LuHS (P4/nmm, No. 129)
functional: r2SCAN+D4, averaged at 300 K
avg. mh*: 0.80 m0

AgK2SbBr6 (Fm-3m, No. 225)
functional: r2SCAN+rVV10, averaged at 300 K
avg. mh*: 0.34 m0

strontium aluminate (SrAl2O4) (P2_1, No. 4)
functional: r2SCAN, averaged at 300 K
avg. mh*: 6.95 m0

cesium calcium iodide (CsCaI3) (P6_3/mmc, No. 194)
functional: r2SCAN+rVV10, averaged at 300 K
avg. mh*: 1.17 m0

CuZnGeSi2As5 (P1)
functional: a calculation of effective masses (r2SCAN on HSE06's structure, without spin-orbit coupling)
avg. mh*: 0.26 m0
electron density-of-states effective mass: 0.69 m0
electron effective mass in the lightest direction: 0.14 m0
largest principal value of the conduction-band effective mass tensor: 0.37 m0
CB to CB+1 separation ΔE at the CBM k-point: 1.08 eV
valence-band DOS effective mass: 0.43 m0

InSbS3 (Pnma)
functional: a calculation of effective masses (r2SCAN on HSE06+D3's structure, without spin-orbit coupling)
avg. mh*: 1.19 m0
electron density-of-states effective mass: 0.61 m0
electron effective mass in the lightest direction: 0.22 m0
largest principal value of the conduction-band effective mass tensor: 1.67 m0
CB to CB+1 separation ΔE at the CBM k-point: 0.53 eV
valence-band DOS effective mass: 3.61 m0